r2SCAN+D4 predicts that bismuth dioxide (BiO2) in I4_1/amd, No. 141 has a density of 8.10 g cm⁻³.
r2SCAN+rVV10 gives intermetallic LiCaBi in Pnma, No. 62 a density of 5.53 g cm⁻³, a formation energy with respect to competing phases of -91 meV atom⁻¹ and a cohesive energy of the solid of 3.10 eV atom⁻¹.
DFT-r2SCAN gives RuOsIrBe in P4mm a density of 16.59 g cm⁻³, a formation energy with respect to competing phases of 106 meV atom⁻¹, a cohesive energy of the solid of 6.53 eV atom⁻¹ and a density of states at the Fermi energy of 0.71 per eV per atom.
DFT-r2SCAN predicts that ScMo2Sn6 in C222 has a density of 8.50 g cm⁻³, a cohesive energy of the solid of 3.85 eV atom⁻¹ and a density of states at the Fermi energy of 0.459 per eV per atom.
r2SCAN+U predicts that ZnFeO3 (zinc iron oxide) in P-1, No. 2 has a density of 5.58 g cm⁻³ and a formation energy with respect to competing phases of 106 meV atom⁻¹.
DFT-r2SCAN gives Pb3ZnGe4SiO14 in P3 a density of 6.63 g cm⁻³ and a cohesive energy of the solid of 4.86 eV atom⁻¹.
DFT-r2SCAN predicts that cubic cesium tin bromide in Pm-3m, No. 221 has a density of 4.13 g cm⁻³, a formation energy with respect to competing phases of -4 meV atom⁻¹ and a cohesive energy of the solid of 2.94 eV atom⁻¹.
DFT-r2SCAN predicts that Li2CdSiO4 in I-42m, No. 121 has a density of 4.23 g cm⁻³ and a cohesive energy of the solid of 4.91 eV atom⁻¹.
DFT-r2SCAN gives ZrFe2Si2 (zirconium iron silicide) in I4/mmm, No. 139 a density of 6.03 g cm⁻³, a formation energy with respect to competing phases of -22 meV atom⁻¹, a cohesive energy of the solid of 5.43 eV atom⁻¹ and a density of states at the Fermi energy of 0.26 per eV per atom.
DFT-PBE gives KGaSe2 (potassium gallium selenide) in I-42d, No. 122 a density of 3.66 g cm⁻³, a formation energy with respect to competing phases of 6 meV atom⁻¹ and a cohesive energy of the solid of 3.11 eV atom⁻¹.
DFT-r2SCAN predicts that Sc3Ni2AgAl3 in P-62m has a density of 4.86 g cm⁻³, a cohesive energy of the solid of 4.40 eV atom⁻¹ and a density of states at the Fermi energy of 0.46 per eV per atom.
r2SCAN+rVV10 predicts that Bi2CdO2Se2 in P4_2/nmc, No. 137 has a density of 8.30 g cm⁻³, a formation energy with respect to competing phases of 16 meV atom⁻¹ and a cohesive energy of the solid of 3.49 eV atom⁻¹.